Task: estimate the r2SCAN+U+rVV10 result for cubic Cl<sub>6</sub>Cs<sub>2</sub>NaV (Fm-3m).
Answer: unit-cell volume 1080 Å³ and number of atoms in the cell 40

Q: What does r2SCAN+rVV10 give for monoclinic Bi<sub>5</sub>Ir<sub>2</sub>O<sub>12</sub> (C2/m)?
A: The unit cell volume is 543.0 Å³ and the number of atoms in the cell is 38.

Q: What does DFT (PBEsol) give for ZnHgBeTe3 (Imm2, no. 44)?
A: The volume of the conventional unit cell is 333.6 Å³ and the number of atoms in the cell is 12.

Q: What does DFT (r2SCAN) give for tetragonal AuRh<sub>2</sub>Ti<sub>2</sub> (P4/mbm)?
A: The volume of the conventional unit cell is 155.5 Å³, the number of formula units Z is 2 and the volume per atom is 15.55 Å³.

Q: What does GAM give for tetragonal HfSn<sub>2</sub>Te<sub>8</sub>Zr (I-4m2)?
A: The cell volume V is 885.0 Å³ and the number of formula units Z is 2.

Q: What does r2SCAN+U give for trigonal Mo<sub>4</sub>O<sub>14</sub>Tc (P3m1)?
A: The volume of the unit cell is 311.6 Å³ and the number of atoms in the cell is 19.

Task: estimate the DFT (r2SCAN) result for Ga3RuHo (Pm-3m, no. 221).
Answer: unit cell volume 256.9 Å³ and number of atoms in the cell 15

Task: estimate the PET-OMAD-S+D3(BJ) (machine-learned potential) result for hexagonal AgO<sub>2</sub>Y (P6<sub>3</sub>/mmc).
Answer: unit cell volume (Z = 2) 126.3 Å³ and volume per atom 15.79 Å³

Task: estimate the DFT (r2SCAN) result for HfAuZn4 (P6/mmm).
Answer: unit cell volume (Z = 1) 94.43 Å³ and volume per atom 15.74 Å³

Q: What does PET-MAD-S 1.6 (machine-learned potential) give for CaWS4 (I41/a)?
A: The unit cell volume (24 atoms) is 577.6 Å³.

Task: estimate the DFT (r2SCAN) result for tetragonal GaLa<sub>2</sub>Ni<sub>4</sub>Si<sub>3</sub> (P-4m2).
Answer: unit cell volume (Z = 1) 163.4 Å³ and volume per atom 16.34 Å³

Q: What does AM05 give for hexagonal GeNiTi (P-6m2)?
A: The conventional cell volume (3 atoms) is 40.24 Å³ and the volume per atom is 13.41 Å³.